Computed values

Within r²SCANh, Cu4 Mg1 O5 [C2/c] is found to have a net magnetic moment μ of 0.00 Bohr magnetons per atom.

Within optB86b-vdW, Co3 Ge1 Ru1 Si3 [R3] is found to have a net magnetic moment μ of 0.11 Bohr magnetons per atom.

Within r²SCAN+U+rVV10, Ca2Mo3O8 [P-1] is found to have a net magnetic moment μ of 0.15 Bohr magnetons per atom.

Within DFT-r2SCAN, MgCrPt6 [P4/mmm] is found to have a net magnetic moment μ of 0.00 Bohr magnetons per atom.

Within DFT-r2SCAN, C1 Ta2 Zn1 [P63/mmc] is found to have a net magnetic moment μ of 0.00 Bohr magnetons per atom.

Bi1 Ga1 S6 V2 [P21/m] was studied in r²SCAN+rVV10, where its net magnetic moment μ equals 0.00 Bohr magnetons per atom.

Mo1 Na1 O7 P2 [P21/c] was studied in r²SCAN+U, where its net magnetic moment μ equals 0.00 Bohr magnetons per atom.

Within DFT-r2SCAN, Cu1 O3 Rh1 [Cmmm] is found to have a net magnetic moment μ of 0.16 Bohr magnetons per atom.

Cd1 K1 Na1 O2 [C2/c] was studied in DFT-r2SCAN, where its net magnetic moment μ equals 0.00 Bohr magnetons per atom.

CrV3Se6 [R3] was studied in DFT-r2SCAN, where its net magnetic moment μ equals 0.90 Bohr magnetons per atom.

Ti3CrIn2C2 [P3m1] was studied in DFT-r2SCAN, where its net magnetic moment μ equals 0.24 Bohr magnetons per atom.

L10 IrMn [P4/mmm] (+2.25% strain along [001], no Poisson relaxation) was studied in DFT (LDA), where its net magnetic moment μ equals 0.00 Bohr magnetons per atom.

Within r²SCAN+rVV10, Ag3 I8 Th1 [R-3m] is found to have a net magnetic moment μ of 0.08 Bohr magnetons per atom.

Within DFT-r2SCAN, Co2 Y2 Zr1 [Immm] is found to have a net magnetic moment μ of 0.00 Bohr magnetons per atom.

Within WC, IrNiCu [P3m1] is found to have a net magnetic moment μ of 0.20 Bohr magnetons per atom.

Within HSE06+D3, Cs2GeI4 [I4/mmm] is found to have a net magnetic moment μ of 0.00 Bohr magnetons per atom.

Within r²SCAN+U, S4 Sb4 Se4 Si1 [F-43m] is found to have a net magnetic moment μ of 0.00 Bohr magnetons per atom.

In1 Na1 Se2 [R-3m] was studied in r²SCAN+rVV10, where its net magnetic moment μ equals 0.00 Bohr magnetons per atom.

Within DFT-r2SCAN, Au1 Ba2 F6 [Cmce] is found to have a net magnetic moment μ of 0.11 Bohr magnetons per atom.

Ga4 Mn1 [Im-3m] ((110) biaxial strain, ε = +2%) was studied in DFT-PBEsol (remark: not the ground state), where its net magnetic moment μ equals 0.11 Bohr magnetons per atom.

Ca1 Mn2 O5 [Pmmn] (under uniaxial strain of +3% in the [001] direction) was studied in DFT-PBEsol, where its net magnetic moment μ equals 0.00 Bohr magnetons per atom.

Within DFT-r2SCAN, Fe4 Mn1 W1 [F-43m] is found to have a net magnetic moment μ of 2.02 Bohr magnetons per atom.

Within DFT-r2SCAN, Pd1 Pt6 Rh2 [C2/m] is found to have a net magnetic moment μ of 0.00 Bohr magnetons per atom.

NaAu4Ga2 [P21/c] was studied in r²SCAN+rVV10, where its net magnetic moment μ equals 0.00 Bohr magnetons per atom.